triclinic LuMoO4Br [#2] was studied in DFT-PBEsol, where its volume of the conventional unit cell equals 237.6 Å³ and its number of atoms in the cell equals 14.
Within r2SCAN+rVV10, monoclinic cesium indium antimonide CsInSb4 [#15] is found to have a volume of the conventional unit cell of 965.8 Å³ and a number of atoms in the cell of 24.
Within DFT-PBEsol, monoclinic Al2Ge2O7 [#15] is found to have a volume of the conventional unit cell (Z = 4) of 507.9 Å³.
Within SevenNet-l3i5 (machine-learned potential), FeAs2 [Pnnm] is found to have a volume of the conventional unit cell (6 atoms) of 92.35 Å³ and a volume per atom of 15.39 Å³.
rhombohedral Sn2GeSi [#160] was studied in DFT-PBEsol, where its volume of the conventional unit cell (hexagonal axes) equals 668.1 Å³ and its number of formula units Z equals 6.
Within PET-MAD-S 1.6 (machine-learned potential), Cd4PbS4Se [R3m] is found to have a volume of the conventional unit cell (hexagonal axes) of 827.7 Å³ and a number of atoms in the cell of 30.
tetragonal lead titanium oxide PbTiO3 [#99] was studied in DFT-PBEsol, where its volume of the conventional unit cell (Z = 1) equals 63.21 Å³.
Zr3Re2In [P4/mmm] was studied in DFT (r2SCAN), where its volume of the conventional unit cell (Z = 1) equals 115.9 Å³.
orthorhombic CaInB3O7 [#35] was studied in DFT (r2SCAN), where its volume of the conventional unit cell (48 atoms) equals 432.0 Å³ and its volume per atom equals 9.000 Å³.
Within DFT-PBEsol, wurtzite InSb is found to have a volume of the conventional unit cell (Z = 2) of 138.7 Å³.
rhombohedral rhenium nickel gallium germanide Re4Ni8Ga3Ge [#166] was studied in DFT-PBE, where its volume of the conventional unit cell (hexagonal axes, 48 atoms) equals 612.0 Å³.
monoclinic InSbS3 [#12] was studied in PET-OMAD-S+D3(BJ) (machine-learned potential), where its volume of the conventional unit cell (20 atoms) equals 447.8 Å³ and its volume per atom equals 22.39 Å³.
tetragonal intermetallic IrPtAg2Al4 [#99] was studied in DFT (r2SCAN), where its volume of the conventional unit cell (Z = 1) equals 121.0 Å³.
Within DFT (r2SCAN), SbGaO2Se [P4mm] is found to have a volume of the conventional unit cell of 82.44 Å³, a number of atoms in the cell of 5 and a volume per atom of 16.49 Å³.
LiBiBeO3 [P-1] was studied in DFT (r2SCAN), where its volume of the conventional unit cell equals 166.7 Å³, its number of formula units Z equals 2 and its volume per atom equals 13.89 Å³.
Within DFT-PBEsol, rhombohedral indium aluminum oxide InAl3O6 [#155] is found to have a volume of the conventional unit cell (hexagonal axes) of 570.6 Å³ and a number of formula units Z of 6.
Within DFT-PBEsol, ZrTiO4 [P21/m] is found to have a volume of the conventional unit cell of 136.2 Å³, a number of atoms in the cell of 12 and a volume per atom of 11.35 Å³.
Within r2SCAN+D3(BJ), rhombohedral intermetallic PdCu2In2 [#166] is found to have a volume of the conventional unit cell (hexagonal axes) of 237.4 Å³, a number of formula units Z of 3 and a volume per atom of 15.82 Å³.
triclinic calcium zinc beryllium oxide Ca15Zn4BeO20 [#1] was studied in r2SCANh, where its volume of the conventional unit cell (40 atoms) equals 518.4 Å³.
Within DFT-PBEsol, tetragonal CsK4CuO2S [#123] is found to have a volume of the conventional unit cell (Z = 1) of 248.4 Å³.
tetragonal intermetallic MgZr5Zn4 [#123] was studied in DFT (r2SCAN), where its volume of the conventional unit cell equals 190.3 Å³, its number of formula units Z equals 1 and its volume per atom equals 19.03 Å³.
Within DFT (r2SCAN), triclinic HgSc2SeTe3 [#1] is found to have a volume of the conventional unit cell of 248.2 Å³ and a number of formula units Z of 1.
Within DFT (LDA), cubic magnesium zinc oxide Mg3ZnO4 [#215] is found to have a volume of the conventional unit cell (8 atoms) of 91.46 Å³.
rhombohedral VWCP [#160] was studied in DFT-PBEsol, where its volume of the conventional unit cell (hexagonal axes) equals 141.9 Å³ and its number of atoms in the cell equals 12.